DFT results

Within r²SCAN, Ni3Cr4Zr2C3 [#15] is found to have a C 2p orbital occupancy per atom of 3.2 and a DOS-weighted average of E − EF over occupied C 2p states of -4.41 eV.
KZnSeF [P63mc] was studied in r²SCAN, where its K 3p orbital occupancy per atom equals 6.0, its normalized first moment of the occupied K 3p projected density of states about the VBM equals -12.58 eV, its Zn 3d orbital occupancy per atom equals 10, its normalized first moment of the occupied Zn 3d projected density of states about the VBM equals -5.87 eV, its Se 4p orbital occupancy per atom equals 5.2 and its normalized first moment of the occupied Se 4p projected density of states about the VBM equals -1.65 eV.
Within r²SCAN, Hg3TeO6 [#206] is found to have a Hg 5d orbital occupancy per atom of 9.7, a normalized first moment of the occupied Hg 5d projected density of states about the VBM of -5.23 eV, a Te 5s orbital occupancy per atom of 0.7, a normalized first moment of the occupied Te 5s projected density of states about the VBM of -9.77 eV, a Te 5p orbital occupancy per atom of 1.3 and a normalized first moment of the occupied Te 5p projected density of states about the VBM of -5.45 eV.
RhPd2Ge [#69] was studied in r²SCAN, where its Ge 4p orbital occupancy per atom equals 2.6 and its DOS-weighted average of E − EF over occupied Ge 4p states equals -4.53 eV.
V6Ti7 [#166] was studied in r²SCAN, where its Ti 3d orbital occupancy per atom equals 2.9, its DOS-weighted average of E − EF over occupied Ti 3d states equals -1.01 eV, its V 3d orbital occupancy per atom equals 4.1 and its DOS-weighted average of E − EF over occupied V 3d states equals -1.17 eV.
SrMg2Zn [Cmcm] was studied in r²SCAN, where its Zn 3d orbital occupancy per atom equals 10 and its DOS-weighted average of E − EF over occupied Zn 3d states equals -7.38 eV.
Within r²SCAN, SbP5 [P21/m] is found to have a Sb 5s orbital occupancy per atom of 1.9, a DOS-weighted average of E − EF over occupied Sb 5s states of -9.13 eV, a Sb 5p orbital occupancy per atom of 2.7, a DOS-weighted average of E − EF over occupied Sb 5p states of -4.17 eV, a P 3p orbital occupancy per atom of 3.4 and a DOS-weighted average of E − EF over occupied P 3p states of -4.64 eV.
La2CuZnAl6 [P4mm] was studied in r²SCAN, where its Zn 3d orbital occupancy per atom equals 9.9, its DOS-weighted average of E − EF over occupied Zn 3d states equals -7.90 eV, its Al 3p orbital occupancy per atom equals 2.2 and its DOS-weighted average of E − EF over occupied Al 3p states equals -3.11 eV.
C10H8Cl2O4 [P-1] was studied in r2SCAN+rVV10, where its C 2p orbital occupancy per atom equals 2.6, its normalized first moment of the occupied C 2p projected density of states about the VBM equals -4.92 eV, its H 1s orbital occupancy per atom equals 0.7, its normalized first moment of the occupied H 1s projected density of states about the VBM equals -4.97 eV, its O 2p orbital occupancy per atom equals 4.3 and its normalized first moment of the occupied O 2p projected density of states about the VBM equals -3.50 eV.
W11Ta5 [#6] was studied in r²SCAN, where its Ta 5d orbital occupancy per atom equals 4.0, its DOS-weighted average of E − EF over occupied Ta 5d states equals -2.27 eV, its W 5d orbital occupancy per atom equals 4.9 and its DOS-weighted average of E − EF over occupied W 5d states equals -2.53 eV.
AgPd3Sr6 [#11] was studied in r²SCAN, where its Pd 4d orbital occupancy per atom equals 9.7, its DOS-weighted average of E − EF over occupied Pd 4d states equals -2.73 eV, its Ag 4d orbital occupancy per atom equals 9.9 and its DOS-weighted average of E − EF over occupied Ag 4d states equals -5.00 eV.
CuPt2Ca8 [#8] was studied in r²SCAN, where its Pt 5d orbital occupancy per atom equals 9.5, its DOS-weighted average of E − EF over occupied Pt 5d states equals -3.17 eV, its Cu 3d orbital occupancy per atom equals 9.9 and its DOS-weighted average of E − EF over occupied Cu 3d states equals -2.77 eV.
Within r²SCAN, MnNi4Sn [C2/m] is found to have a Sn 5p orbital occupancy per atom of 3.1 and a DOS-weighted average of E − EF over occupied Sn 5p states of -4.38 eV.
Within r2SCAN+rVV10, C16H15N2O3P [P-1] is found to have an O 2p orbital occupancy per atom of 5.0, a normalized first moment of the occupied O 2p projected density of states about the VBM of -2.49 eV, a N 2p orbital occupancy per atom of 3.6 and a normalized first moment of the occupied N 2p projected density of states about the VBM of -4.71 eV.
Within r2SCAN+U, FeNb2O6 [P21/c] is found to have a Fe 3d orbital occupancy per atom of 6.1, a normalized first moment of the occupied Fe 3d projected density of states about the VBM of -3.55 eV, a Nb 4d orbital occupancy per atom of 2.5, a normalized first moment of the occupied Nb 4d projected density of states about the VBM of -5.50 eV, an O 2p orbital occupancy per atom of 4.9 and a normalized first moment of the occupied O 2p projected density of states about the VBM of -4.27 eV.
Within r²SCAN, GaZn2La3 [#123] is found to have a La 5d orbital occupancy per atom of 2.5, a DOS-weighted average of E − EF over occupied La 5d states of -1.62 eV, a La 4f orbital occupancy per atom of 0.2, a DOS-weighted average of E − EF over occupied La 4f states of -0.94 eV, a Zn 3d orbital occupancy per atom of 9.9 and a DOS-weighted average of E − EF over occupied Zn 3d states of -7.19 eV.
Nb7Te12 [C2/m] was studied in r2SCAN+rVV10, where its Nb 4d orbital occupancy per atom equals 4.4, its DOS-weighted average of E − EF over occupied Nb 4d states equals -2.20 eV, its Te 5s orbital occupancy per atom equals 1.7, its DOS-weighted average of E − EF over occupied Te 5s states equals -11.33 eV, its Te 5p orbital occupancy per atom equals 4.2 and its DOS-weighted average of E − EF over occupied Te 5p states equals -3.02 eV.
MnRh3Zn4 [P4/mmm] was studied in r²SCAN, where its Mn 3d orbital occupancy per atom equals 5.7, its DOS-weighted average of E − EF over occupied Mn 3d states equals -3.30 eV, its Rh 4d orbital occupancy per atom equals 8.7, its DOS-weighted average of E − EF over occupied Rh 4d states equals -2.09 eV, its Zn 3d orbital occupancy per atom equals 10 and its DOS-weighted average of E − EF over occupied Zn 3d states equals -7.06 eV.
Within r2SCAN+U, NpK2CsO4 [#12] is found to have a Cs 5p orbital occupancy per atom of 5.9, a normalized first moment of the occupied Cs 5p projected density of states about the VBM of -8.88 eV, a K 3p orbital occupancy per atom of 5.9, a normalized first moment of the occupied K 3p projected density of states about the VBM of -13.92 eV, a Np 6d orbital occupancy per atom of 1.6 and a normalized first moment of the occupied Np 6d projected density of states about the VBM of -3.52 eV.
Within r²SCAN, ThEuGe2O7 [#5] is found to have a Eu 5d orbital occupancy per atom of 0.7, a DOS-weighted average of E − EF over occupied Eu 5d states of -6.40 eV, a DOS-weighted average of E − EF over occupied Eu 4f states of -0.09 eV, a Th 6d orbital occupancy per atom of 1.3 and a DOS-weighted average of E − EF over occupied Th 6d states of -7.03 eV.
Cu2Pt2Zr [#12] was studied in r²SCAN, where its Zr 4d orbital occupancy per atom equals 3.1, its DOS-weighted average of E − EF over occupied Zr 4d states equals -3.10 eV, its Pt 5d orbital occupancy per atom equals 9.0, its DOS-weighted average of E − EF over occupied Pt 5d states equals -3.50 eV, its Cu 3d orbital occupancy per atom equals 9.7 and its DOS-weighted average of E − EF over occupied Cu 3d states equals -2.81 eV.
Ca2GeS4 [#40] was studied in r²SCAN, where its Ge 4s orbital occupancy per atom equals 1.2, its normalized first moment of the occupied Ge 4s projected density of states about the VBM equals -9.64 eV, its Ge 4p orbital occupancy per atom equals 2.2, its S 3p orbital occupancy per atom equals 5.0 and its normalized first moment of the occupied S 3p projected density of states about the VBM equals -1.74 eV.
Within r2SCAN+rVV10, C5H11N13O7 [P-1] is found to have a C 2p orbital occupancy per atom of 2.0, a normalized first moment of the occupied C 2p projected density of states about the VBM of -6.95 eV, a H 1s orbital occupancy per atom of 0.4, a normalized first moment of the occupied H 1s projected density of states about the VBM of -8.35 eV, an O 2p orbital occupancy per atom of 4.6 and a normalized first moment of the occupied O 2p projected density of states about the VBM of -3.79 eV.
Within r2SCAN+rVV10, NpLa2Rb3Se6 [#12] is found to have a Np 5f orbital occupancy per atom of 4.2, a normalized first moment of the occupied Np 5f projected density of states about the VBM of -0.33 eV, a Se 4p orbital occupancy per atom of 4.8 and a normalized first moment of the occupied Se 4p projected density of states about the VBM of -2.29 eV.
Within r²SCAN, AuTi4N2S [P-6m2] is found to have a S 3p orbital occupancy per atom of 4.6 and a DOS-weighted average of E − EF over occupied S 3p states of -5.59 eV.
benitoite-type TlGe3TaO9 was studied in r²SCAN, where its Ge 4p orbital occupancy per atom equals 0.9, its normalized first moment of the occupied Ge 4p projected density of states about the VBM equals -4.18 eV, its Ta 5d orbital occupancy per atom equals 2.3, its normalized first moment of the occupied Ta 5d projected density of states about the VBM equals -3.65 eV, its O 2p orbital occupancy per atom equals 5.0 and its normalized first moment of the occupied O 2p projected density of states about the VBM equals -2.35 eV.
Within r2SCAN+U, FeKCl3 [#62] is found to have a K 3p orbital occupancy per atom of 6.0, a normalized first moment of the occupied K 3p projected density of states about the VBM of -12.28 eV, a Fe 3d orbital occupancy per atom of 6.2, a normalized first moment of the occupied Fe 3d projected density of states about the VBM of -3.34 eV, a Cl 3p orbital occupancy per atom of 5.7 and a normalized first moment of the occupied Cl 3p projected density of states about the VBM of -2.37 eV.
Within r2SCAN+rVV10, RbBaAs3 [C2/m] is found to have a Rb 4p orbital occupancy per atom of 6.0, a normalized first moment of the occupied Rb 4p projected density of states about the VBM of -12.33 eV, a Ba 5p orbital occupancy per atom of 6.0, a normalized first moment of the occupied Ba 5p projected density of states about the VBM of -13.69 eV, an As 4s orbital occupancy per atom of 1.7 and a normalized first moment of the occupied As 4s projected density of states about the VBM of -10.69 eV.
CuPdCeGe2 [#119] was studied in r²SCAN, where its Cu 3d orbital occupancy per atom equals 9.7, its DOS-weighted average of E − EF over occupied Cu 3d states equals -3.22 eV, its Ge 4s orbital occupancy per atom equals 1.4, its DOS-weighted average of E − EF over occupied Ge 4s states equals -9.01 eV, its Ge 4p orbital occupancy per atom equals 3.0 and its DOS-weighted average of E − EF over occupied Ge 4p states equals -3.16 eV.
Pb2GeF8 [#12] was studied in r²SCAN, where its Ge 4p orbital occupancy per atom equals 0.7, its normalized first moment of the occupied Ge 4p projected density of states about the VBM equals -4.93 eV, its F 2p orbital occupancy per atom equals 5.6 and its normalized first moment of the occupied F 2p projected density of states about the VBM equals -2.72 eV.
InFeNa2O4 [#10] was studied in r2SCAN+U, where its O 2p orbital occupancy per atom equals 5.1 and its normalized first moment of the occupied O 2p projected density of states about the VBM equals -2.20 eV.
AlNiLa3 [#136] was studied in r²SCAN, where its Al 3p orbital occupancy per atom equals 2.1 and its DOS-weighted average of E − EF over occupied Al 3p states equals -1.58 eV.